First-principles data

crystal, space group, theory, result, lab value
C₇H₁₀CuO₁₀, P-1, r²SCAN+rVV10, energy above hull 136 meV/atom; cohesive energy 4.73 eV/atom; density 2.19 g/cm³, -
K₂PaCl₆, C2/m, r²SCAN+rVV10, energy above hull 15 meV/atom; cohesive energy 4.17 eV/atom; density 3.19 g/cm³; formation energy with spin-orbit coupling -2.324 eV/atom, -
Sr2SnSeS3, Ama2, r²SCAN+rVV10, energy above hull 42 meV/atom; cohesive energy 4.35 eV/atom; density 4.02 g/cm³; formation energy with spin-orbit coupling -1.597 eV/atom, -
Sr₂CeTaO₆, P2₁/c, r²SCAN+U, energy above hull 0.0 meV/atom; density 6.61 g/cm³, -
Tl4MoF7, C2/m, r²SCAN+U, energy above hull 32 meV/atom; density 7.02 g/cm³; formation energy with spin-orbit coupling -2.141 eV/atom, -
CuCrZrS₄, Imma, r²SCAN, energy above hull 0.0 meV/atom; cohesive energy 4.80 eV/atom; density 4.22 g/cm³, -
Pa2I8Cl, C2/m, r²SCAN+rVV10, energy above hull 72 meV/atom; cohesive energy 3.56 eV/atom; density 4.61 g/cm³; formation energy with spin-orbit coupling -1.140 eV/atom, -
KNa₂H₃, P-3m1, r²SCAN, energy above hull 31 meV/atom; cohesive energy 1.93 eV/atom; density 1.48 g/cm³, -
K2PbMgCl6, P21/c, r²SCAN+rVV10, energy above hull 27 meV/atom; cohesive energy 3.49 eV/atom; density 3.20 g/cm³; formation energy with spin-orbit coupling -1.992 eV/atom, -
C₈H₁₂CuN₆O₈, P2₁/c, r²SCAN+rVV10, energy above hull 413 meV/atom; cohesive energy 4.46 eV/atom; density 1.98 g/cm³, -
ZnIn₂O₄ (zinc indate), Pnma, r²SCAN, energy above hull 73 meV/atom; cohesive energy 4.24 eV/atom; density 6.62 g/cm³, -
CuCrHfS₄, P2/m, r²SCAN, energy above hull 81 meV/atom; cohesive energy 4.82 eV/atom; density 5.53 g/cm³; formation energy with spin-orbit coupling -1.171 eV/atom, -
NiV(PO4)2, P21/m, r²SCAN+U, energy above hull 45 meV/atom; density 3.73 g/cm³, -
MgCoP₂O₇ (magnesium cobalt pyrophosphate), P-1, r²SCAN+U, energy above hull 1 meV/atom; density 3.57 g/cm³, -
ZrO₂ (zirconia), P4/n, r²SCAN, energy above hull 48 meV/atom; cohesive energy 7.48 eV/atom; density 6.23 g/cm³, "ZrO2 (monoclinic, P21/c): cohesive energy 7.63 eV per atom (atomization enthalpy at 298 K, thermochemical cycle); ZrO2 (phase not stated): density 5.8 g/cm³ (fused material)"
Ti₄OS₈Cl₆, C2/c, r²SCAN+rVV10, energy above hull 0.0 meV/atom; cohesive energy 4.41 eV/atom; density 2.53 g/cm³, -
Ca₂Mo₃O₈, P6₃mc, r²SCAN+U, energy above hull 84 meV/atom; density 4.60 g/cm³, -
CaFe(SO4)2, C2/m, r²SCAN+U, energy above hull 59 meV/atom; density 3.14 g/cm³, -
Li₄SrAs₂, R-3m, r²SCAN, energy above hull 0.0 meV/atom; cohesive energy 2.98 eV/atom; density 3.28 g/cm³, -
KPdInCl₆, P312, r²SCAN+rVV10, energy above hull 35 meV/atom; cohesive energy 3.15 eV/atom; density 3.16 g/cm³, -
Na2Mg2NiH6, Pnma, r²SCAN, energy above hull 0.0 meV/atom; cohesive energy 2.51 eV/atom; density 2.09 g/cm³, -
BaAl₂S₄ (barium thioaluminate), I422, r²SCAN+rVV10, energy above hull 13 meV/atom; cohesive energy 4.87 eV/atom; density 3.01 g/cm³, -
LaBiCu₂O₂Se₂, P4mm, r²SCAN, energy above hull 8 meV/atom; cohesive energy 4.56 eV/atom; density 7.78 g/cm³; formation energy with spin-orbit coupling -1.410 eV/atom, -
ordered Rb₀.₅K₀.₅ZnSb, P-3m1, r²SCAN+rVV10, energy above hull 0.0 meV/atom; cohesive energy 2.28 eV/atom; density 4.36 g/cm³; formation energy with spin-orbit coupling -0.496 eV/atom, -